{"compound": "monoclinic CuNiSe3", "space_group": "C2/m, no. 12", "method": "r²SCAN", "quadrupole coupling size (Ni) [MHz]": 5.79, "highest NQR line (Ni) [MHz]": 3.04}
{"compound": "orthorhombic MgScZr2", "space_group": "Pmm2, no. 25", "method": "r²SCAN", "quadrupole coupling size (Mg) [MHz]": 7.64, "highest NQR line (Mg) [MHz]": 2.21}
{"compound": "hexagonal Ga2MgP2", "space_group": "P63/mmc, no. 194", "method": "r²SCAN", "quadrupole coupling size (Ga) [MHz]": 25.9, "highest NQR line (Ga) [MHz]": 13.0, "field gradient Vzz (P) [×10²¹ V/m²]": -1.35, "field gradient's asymmetry (P)": 0.00}
{"compound": "tetragonal AsIn2Sr5", "space_group": "I4/mcm, no. 140", "method": "r²SCAN", "quadrupole coupling size (As) [MHz]": 19.0, "highest NQR line (As) [MHz]": 9.52}